Calculated properties

* anatase titanium dioxide (space group I41/amd, #141), Li_Ti center, in the growth that favours it most: r2SCAN with HSE06 band edges defect formation energy at the valence band maximum (q = +2) 2.83 eV, defect formation energy at the valence band maximum (q = 0) 4.47 eV, defect formation energy at the valence band maximum (q = -3) 8.42 eV
* Sr4Se3S (space group P4/mmm), S vacancy, in the growth that favours it most: r2SCAN+rVV10 with HSE06 band edges (remark: further charges may be stable) defect formation energy at the valence band maximum (q = +2) -3.58 eV, defect formation energy at the valence band maximum (q = +1) -2.23 eV, defect formation energy at the valence band maximum (q = 0) 0.39 eV
* CuAg2AsO4 (space group P1, #1), Sr_Ag center, site 1a at 0.17 0.75 0.53, in the growth that favours it most: r2SCAN with HSE06 band edges defect formation energy at the valence band maximum (q = +1) 1.31 eV, defect formation energy at the valence band maximum (q = 0) 2.30 eV
* AgAs3K2Se6 (space group P21/c, No. 14), holmium on the silver site, at the chemical potential limit most favorable to the defect: r2SCAN+rVV10 with HSE06 band edges (remark: further charges may be stable) defect formation energy at the valence band maximum (q = +2) 0.43 eV, defect formation energy at the valence band maximum (q = +1) 1.21 eV, defect formation energy at the valence band maximum (q = 0) 1.88 eV
* Cd2ZnS3 (cadmium zinc sulfide) (space group Imm2, #44), Al_Zn center, in the growth that favours it most: r2SCAN with HSE06 band edges defect formation energy at the valence band maximum (q = +1) -1.87 eV, defect formation energy at the valence band maximum (q = 0) 0.47 eV
* Ag2CdSnS4 (silver cadmium tin sulfide) (space group I-42m, #121), Cd_Ag center, in the growth that favours it most: r2SCAN+rVV10 with HSE06 band edges (remark: further charges may be stable) defect formation energy at the valence band maximum (q = +1) -0.52 eV, defect formation energy at the valence band maximum (q = 0) 0.77 eV
* Sr2PO3N (space group Pnma, #62), F_O center, site 4c at 0.5 0.25 0.57, in the growth that favours it most: r2SCAN with HSE06 band edges defect formation energy at the valence band maximum (q = +1) -0.80 eV, defect formation energy at the valence band maximum (q = 0) 2.65 eV, defect formation energy at the valence band maximum (q = -1) 5.51 eV
* baddeleyite-type tantalum oxynitride, V_O center, in the growth that favours it most: r2SCAN with HSE06 band edges (remark: further charges may be stable) defect formation energy at the valence band maximum (q = +2) -2.88 eV, defect formation energy at the valence band maximum (q = +1) -0.65 eV, defect formation energy at the valence band maximum (q = 0) 1.97 eV
* BiSb3O9 (space group P21/m), Sn on Bi's site, in equilibrium with the phases into which the crystal would decompose: r2SCAN with HSE06 band edges defect formation energy at the valence band maximum (q = 0) 2.04 eV, defect formation energy at the valence band maximum (q = -1) 4.30 eV
* ZnTa2O6 (space group Pbcn), interstitial Zn, in the growth that favours it most: r2SCAN with HSE06 band edges (remark: further charges may be stable) defect formation energy at the valence band maximum (q = +2) -5.60 eV
* CdZn2Te3 (cadmium zinc telluride) (space group Cc, #9), Zn_Cd center, in the growth that favours it most: r2SCAN+rVV10 with HSE06 band edges defect formation energy at the valence band maximum (q = 0) 0.03 eV
* diamond-cubic germanium, F_i center, in the growth that favours it most: r2SCAN with HSE06 band edges (remark: further charges may be stable) defect formation energy at the valence band maximum (q = -1) 1.58 eV
* Tl3BSe3 (space group P21/m), F on Se's site, site 4f at 0.25 0.58 0.17, in the growth that favours it most: r2SCAN+rVV10 with HSE06 band edges defect formation energy at the valence band maximum (q = +1) 0.25 eV, defect formation energy at the valence band maximum (q = 0) 1.48 eV
* RhBa4SbO8 (space group Cmmm, #65), N_O center, site 8o at 0.25 0 0.26, in the growth that favours it most: r2SCAN with HSE06 band edges defect formation energy at the valence band maximum (q = +1) 1.95 eV, defect formation energy at the valence band maximum (q = 0) 2.93 eV, defect formation energy at the valence band maximum (q = -1) 4.53 eV
* stannite copper zinc germanium sulfide (space group I-42m, #121), Al_Zn center, in the growth that favours it most: r2SCAN with HSE06 band edges defect formation energy at the valence band maximum (q = +1) -0.17 eV
* NaBS2O8 (space group P2/c, #13), Na_i center, in the growth that favours it most: r2SCAN with HSE06 band edges (remark: further charges may be stable) defect formation energy at the valence band maximum (q = +1) -2.28 eV
* ordered Mg0.25Zn0.75Se (space group P-43m, #215), Zn_i center, in the growth that favours it most: r2SCAN with HSE06 band edges (remark: further charges may be stable) defect formation energy at the valence band maximum (q = +1) 0.93 eV, defect formation energy at the valence band maximum (q = 0) 2.91 eV, defect formation energy at the valence band maximum (q = -1) 6.21 eV
* rock-salt barium selenide, Sr_Ba center, in the growth that favours it most: r2SCAN+rVV10 with HSE06 band edges defect formation energy at the valence band maximum (q = +2) 0.76 eV, defect formation energy at the valence band maximum (q = 0) 0.02 eV
* Te2O3F2 (space group P-1, #2), O_F center, site 2i at 0.18 0.46 0.71, in the growth that favours it most: r2SCAN+rVV10 with HSE06 band edges (remark: further charges may be stable) defect formation energy at the valence band maximum (q = -1) 2.85 eV
* barium hexachloroplatinate (space group C2/c, #15), Fe_Pt center, in equilibrium with the phases into which the crystal would decompose: r2SCAN+rVV10 with HSE06 band edges defect formation energy at the valence band maximum (q = +1) 0.70 eV, defect formation energy at the valence band maximum (q = 0) 1.32 eV, defect formation energy at the valence band maximum (q = -1) 2.69 eV, defect formation energy at the valence band maximum (q = -2) 6.38 eV
* paralaurionite (lead hydroxychloride), V_H center, in the growth that favours it most: r2SCAN+rVV10 with HSE06 band edges (remark: further charges may be stable) defect formation energy at the valence band maximum (q = 0) 1.32 eV, defect formation energy at the valence band maximum (q = -1) 2.20 eV
* ordered Mg0.25Cd0.5Zn0.25O (space group Imma, #74), V_Zn center, in the growth that favours it most: r2SCAN with HSE06 band edges defect formation energy at the valence band maximum (q = +2) 3.22 eV, defect formation energy at the valence band maximum (q = -1) 4.17 eV, defect formation energy at the valence band maximum (q = -2) 4.65 eV
* CsTeSe3 (space group P21/c, #14), Br_Se center, site 4e at 0.35 0.01 0.71, in the growth that favours it most: r2SCAN+rVV10 with HSE06 band edges (remark: further charges may be stable) defect formation energy at the valence band maximum (q = +1) 0.75 eV, defect formation energy at the valence band maximum (q = -1) 1.46 eV
* SrTiN2 (strontium titanium nitride) (space group P4/nmm, #129), Sr_i center, in the growth that favours it most: r2SCAN with HSE06 band edges (remark: further charges may be stable) defect formation energy at the valence band maximum (q = +1) 2.10 eV, defect formation energy at the valence band maximum (q = 0) 4.04 eV
* B1 lithium hydride, Cu_Li center, in the growth that favours it most: r2SCAN with HSE06 band edges defect formation energy at the valence band maximum (q = +4) -0.74 eV, defect formation energy at the valence band maximum (q = +3) -1.10 eV, defect formation energy at the valence band maximum (q = +2) -1.06 eV, defect formation energy at the valence band maximum (q = +1) -0.22 eV, defect formation energy at the valence band maximum (q = 0) 1.35 eV
* Sm2CoScO6 (samarium cobalt scandium oxide) (space group P21/c, #14), V_Co center, in the growth that favours it most: r2SCAN with HSE06 band edges (remark: further charges may be stable) defect formation energy at the valence band maximum (q = +1) 5.58 eV, defect formation energy at the valence band maximum (q = -1) 7.65 eV, defect formation energy at the valence band maximum (q = -3) 9.48 eV
* Ti3O3N2 (space group Cm, #8), Cl_O center, site 2a at 0.91 0 0.56, in equilibrium with the phases into which the crystal would decompose: r2SCAN with HSE06 band edges (remark: further charges may be stable) defect formation energy at the valence band maximum (q = 0) 2.58 eV
* CBTS (space group P3121, #152), H_i center, in the growth that favours it most: r2SCAN with HSE06 band edges defect formation energy at the valence band maximum (q = +1) 0.79 eV, defect formation energy at the valence band maximum (q = 0) 2.15 eV, defect formation energy at the valence band maximum (q = -1) 2.75 eV
* Li4Ca(BO3)2 (space group Pnnm), Mg on Li's site, site 4g at 0.17 0.45 0, in the growth that favours it most: r2SCAN with HSE06 band edges (remark: further charges may be stable) defect formation energy at the valence band maximum (q = +1) -3.65 eV
* chalcopyrite zinc tin nitride (space group I-42d, #122), C_N center, in equilibrium with the phases into which the crystal would decompose: r2SCAN with HSE06 band edges defect formation energy at the valence band maximum (q = +3) 3.32 eV, defect formation energy at the valence band maximum (q = +2) 2.34 eV, defect formation energy at the valence band maximum (q = 0) 3.15 eV, defect formation energy at the valence band maximum (q = -1) 4.20 eV
* zinc telluride (space group P63mc, #186), Sb_Te center, site 2b at 1/3 2/3 0.47, in the growth that favours it most: r2SCAN+rVV10 with HSE06 band edges defect formation energy at the valence band maximum (q = +1) 1.15 eV, defect formation energy at the valence band maximum (q = 0) 0.79 eV, defect formation energy at the valence band maximum (q = -1) 1.25 eV
* Li6HoB3O9 (space group P21/c, #14), Li_Ho center, in the growth that favours it most: r2SCAN with HSE06 band edges (remark: further charges may be stable) defect formation energy at the valence band maximum (q = -1) 4.29 eV, defect formation energy at the valence band maximum (q = -2) 6.89 eV